DFT results

crystal  symmetry  case  theory  remark  result
BaLaAuSeS2  Cmcm  nitrogen dopant on a sulfur site (N_{S})  r²SCAN+rVV10 with HSE06 band edges  further charges may be stable  (+1/-1) CTL above the VBM 0.70 eV; (+1/-1) CTL below the CBM 1.73 eV
Ca2(Se2O5)(SeO3)  P-1  Cl on O's site, site 2i at 0.25 0.07 0.96  r²SCAN with HSE06 band edges  -  (+1/0) CTL above the VBM 2.36 eV; (+1/0) CTL below the CBM 2.57 eV; (0/-1) CTL above the VBM 3.01 eV; (0/-1) CTL below the CBM 1.92 eV
Ba3Sc(CO3)F7  Cmcm  oxygen vacancy (V_{O}), 8g site at (0.1, 0.59, 0.25)  r²SCAN with HSE06 band edges  further charges may be stable  (-1/-2) CTL above the VBM 6.86 eV; (-1/-2) CTL below the CBM 0.29 eV
Y2ZnS4 (yttrium zinc sulfide)  Pnma  vanadium dopant on a zinc site  r²SCAN with HSE06 band edges  further charges may be stable  (0/-1) CTL above the VBM 3.14 eV; (0/-1) CTL below the CBM 0.24 eV
K3OI  Pm-3m  chlorine dopant on an oxygen site (Cl_{O})  HSE06  -  (+1/0) CTL above the VBM 2.30 eV; (+1/0) CTL below the CBM 0.08 eV
K5Y2Si4O13F  P21/m  P on Si's site, site 2e at 0.21 0.25 0.08  HSE06  -  (+1/-1) CTL above the VBM 4.77 eV; (+1/-1) CTL below the CBM 1.41 eV
BaZn3V2O8(OH)2  R-3m  fluorine dopant on an oxygen site (F_{O}), Wyck. 18h, x/a = 0.16, y/b = 0.84, z/c = 0.56  HSE06  By its imaginary polar vibration the perfect crystal would distort at 0 K, and these numbers are for the undistorted form  (+1/0) CTL above the VBM 2.97 eV; (+1/0) CTL below the CBM 1.69 eV
AgZnPS4  Pna2_1  sulfur self-interstitial (S_{i})  r²SCAN with HSE06 band edges  -  (0/-2) CTL above the VBM 2.62 eV; (0/-2) CTL below the CBM 0.78 eV
BaZn3Sn4O12 (barium zinc tin oxide)  Im-3  potassium dopant on a barium site (K_{Ba})  DD-RSH-CAM  -  (+1/-1) CTL above the VBM 1.29 eV; (+1/-1) CTL below the CBM 2.82 eV
hydrogenated amorphous silicon, with 10% H  -  aluminum dopant on a silicon site (Al_{Si}), arithmetic mean over sites  r2SCAN  the same calculation in HSE06 failed its lab check in oxides; a learned potential made the glass  (0/-1) CTL above the VBM 0.32 eV
Sr3Al3Ge2SbO14  P321  Al vacancy  r²SCAN with HSE06 band edges  -  (+3/+2) CTL above the VBM 0.58 eV; (+3/+2) CTL below the CBM 4.88 eV; (+2/+1) CTL above the VBM 1.44 eV; (+2/+1) CTL below the CBM 4.03 eV; (-2/-3) CTL above the VBM 3.20 eV; (-2/-3) CTL below the CBM 2.26 eV
amorphous AlHfO (atomic ratio Al:Hf:O = 25:12.5:62.5)  -  germanium dopant on an aluminum site (Ge_{Al}), arithmetic mean over sites  r2SCAN  the same calculation in HSE06 failed its lab check; a learned potential made the glass  (+1/0) CTL above the VBM 3.25 eV; (0/-1) CTL above the VBM 2.39 eV; (+1/-1) CTL above the VBM 2.82 eV
AgCd2AlTe4 (silver cadmium aluminum telluride)  I-42m  aluminum vacancy (V_{Al})  r²SCAN+rVV10 with HSE06 band edges  -  (0/-1) CTL above the VBM 0.68 eV; (0/-1) CTL below the CBM 1.15 eV; (-2/-3) CTL above the VBM 1.32 eV; (-2/-3) CTL below the CBM 0.50 eV
α-magnesium bismuthide  P-3m1  lithium dopant on a magnesium site (Li_{Mg}), crystallographic site 1a located at 0, 0, 0  HSE06  -  (0/-1) CTL above the VBM 0.00 eV; (0/-1) CTL below the CBM 0.24 eV
PdGeS3  C2/m  antimony dopant on a germanium site (Sb_{Ge})  r²SCAN+rVV10 with HSE06 band edges  -  (+1/0) CTL above the VBM 1.28 eV; (+1/0) CTL below the CBM 0.95 eV; (0/-1) CTL above the VBM 1.71 eV; (0/-1) CTL below the CBM 0.51 eV
PNF2  Cmc2_1  interstitial copper (Cu_{i})  r²SCAN+rVV10 with HSE06 band edges  -  (+1/-1) CTL above the VBM 3.78 eV; (+1/-1) CTL below the CBM 3.88 eV